DFT results

We ran r2SCAN+rVV10 on the Ru(0001)/TiO2(100) (rutile structure) interface (remark: this method failed a lab check: a work of adhesion's change between two substrates) and found that its work of separation is 1.38 J/m², its work of adhesion (at most twice the metal's surface energy) is 1.38 J/m² and its contact angle is 125 degrees. We ran DFT-r2SCAN on ordered Ta0.5Nb0.5Zn2 [F-43m, no. 216] and found that its unscreened plasma energy of free electrons is 3.97 eV, its lowest plasmon is 15.99 eV, its sunlight absorbed by an opaque piece is 43 %, its daylight through a 10 nm film is 25 % and its mean interband ε2 from 800 to 2500 nm is 38. We ran MACE-MPA-0 (machine-learned potential) on MnFe2Ni5 [Cmmm, no. 65] and found that its bulk modulus is 181 GPa. When Nb2Mn4Zn3C3 [C2/c] is calculated with DFT-r2SCAN, the states at the Fermi level per eV per atom of its element (Nb 4d) is 0.52, the states at the Fermi level per eV per atom of its element (Mn 3d) is 0.51, the states at the Fermi level per eV per atom of its element (Zn 3d) is 0.011 and the states at the Fermi level per eV per atom of its element (C 2p) is 0.11.